Simulation summary

With hybrid DFT (HSE06), we obtain for N vacancy in Ga7BN8 in Cm (site 4b at 0.08 0.28 0.53) (remark: further charges may be stable) a ZPL (e⁻ capture at q = +2) of 3.06 eV, a relaxation energy for electron capture in charge state +2 of 0.99 eV, a mean phonon energy ħω for electron capture at q = +2 of 46 meV, a Huang–Rhys factor (lower bound) for electron capture in the +2 charge state of 21.7, a classical barrier for electron capture by multiphonon emission at a center of charge +2 of 1.08 eV and a PL band maximum ħω_max for radiative capture of a CBM electron in charge state +2 of 2.07 eV.
With r2SCAN with HSE06 band edges, we obtain for In vacancy in Ra2In2O5 in Ima2 (site 4b at 0.25 0.56 0.02) (remark: further charges may be stable) a ZPL (h⁺ capture at q = -1) of 1.22 eV, a reorganisation energy λ for hole capture by a centre of charge -1 of 0.83 eV, an avg. phonon energy (h⁺ capture at q = -1) of 48 meV, a lower bound on the Huang–Rhys factor S for hole capture in charge state -1 of 17.4 and a classical activation barrier to radiationless hole capture at a centre of charge -1 of 0.04 eV.
Calculations on Sb_Sn in dolomite-type MgSn(BO3)2 with r2SCAN with HSE06 band edges yield a ZPL (h⁺ capture at q = -1) of 3.94 eV, a reorganisation energy λ for hole capture by a centre of charge -1 of 1.24 eV, an avg. phonon energy (h⁺ capture at q = -1) of 82 meV, a lower bound on the Huang–Rhys factor S for hole capture in charge state -1 of 15.1, a classical activation barrier to radiationless hole capture at a centre of charge -1 of 1.46 eV and a free-to-bound emission peak (radiative hole capture, initial q = -1) of 2.70 eV.
Calculations on C_O in Li2Mg2(SO4)3 in No. 60 (Wyckoff 8d, x = 0.18, y = 0.17, z = 0.74) with r2SCAN with HSE06 band edges (remark: further charges may be stable) yield a ZPL (e⁻ capture at q = +1) of 4.20 eV, a relaxation energy for electron capture in charge state +1 of 1.51 eV, a mean phonon energy ħω for electron capture at q = +1 of 85 meV, a classical barrier for electron capture by multiphonon emission at a center of charge +1 of 1.19 eV, a PL band maximum ħω_max for radiative capture of a CBM electron in charge state +1 of 2.69 eV and a FWHM at 300 K of the luminescence from electron capture by a centre of charge +1 of 0.88 eV.
Calculations on V_Ga in delafossite AgGaO2 in No. 166 with r2SCAN with HSE06 band edges yield a ZPL (e⁻ capture at q = -2) of 0.98 eV.
With r2SCAN with HSE06 band edges, we obtain for V_F in trigonal YOF (remark: further charges may be stable) a ZPL (h⁺ capture at q = 0) of 5.16 eV.
Calculations on Sn_Bi in Bi6HfO8(PO4)2 in No. 5 (on the 4c site with fractional coordinates (0.01, 0, 0.35)) with r2SCAN with HSE06 band edges yield a ZPL (e⁻ capture at q = 0) of 2.13 eV, a relaxation energy for electron capture in charge state 0 of 1.15 eV, a mean phonon energy ħω for electron capture at q = 0 of 53 meV, a Huang–Rhys factor (lower bound) for electron capture in the 0 charge state of 21.6, a classical barrier for electron capture by multiphonon emission at a center of charge 0 of 0.21 eV and a PL band maximum ħω_max for radiative capture of a CBM electron in charge state 0 of 0.98 eV.
Calculations on Be on B's site in Ba2Mg(BO3)2 in R-3m with r2SCAN with HSE06 band edges (remark: further charges may be stable) yield a ZPL (e⁻ capture at q = 0) of 5.28 eV, a relaxation energy for electron capture in charge state 0 of 1.22 eV, a mean phonon energy ħω for electron capture at q = 0 of 65 meV, a Huang–Rhys factor (lower bound) for electron capture in the 0 charge state of 18.8, a classical barrier for electron capture by multiphonon emission at a center of charge 0 of 3.36 eV and a PL band maximum ħω_max for radiative capture of a CBM electron in charge state 0 of 4.06 eV.